Zr2NbAu (P4/mmm); DFT (PBEsol); directionally averaged resistivity–mean free path product: 8.676 10⁻¹⁶ Ω m²; resistivity–mean free path product in the basal plane: 7.851 10⁻¹⁶ Ω m²; c-axis resistivity–mean free path product: 10.98 10⁻¹⁶ Ω m²; isotropic Poisson ratio (VRH): 0.367; longitudinal sound speed in the polycrystalline material: 4.372 km s⁻¹; transverse elastic wave velocity in the polycrystal: 2.002 km s⁻¹